{"compound": "Cs5NaAs2", "space_group": "P63/mmc", "method": "r2SCAN+rVV10", "field gradient Vzz (Na) [×10²¹ V/m²]": -3.87, "field gradient's asymmetry (Na)": 0.00, "quadrupole coupling size (Na) [MHz]": 9.74, "highest NQR line (Na) [MHz]": 4.87, "field gradient Vzz (As) [×10²¹ V/m²]": 3.29, "field gradient's asymmetry (As)": 0.00}